DFT results

With r2SCAN meta-GGA, we obtain for Mg3BN3 (space group P4/mmm) a high-frequency dielectric constant ε∞ of 4.65, a phonon contribution to the static permittivity of 8.57, a n of 2.16, a Δn of 0.196, a sub-bandgap reflectance of 0.134 and an αe of 9.77 Å³ per formula unit.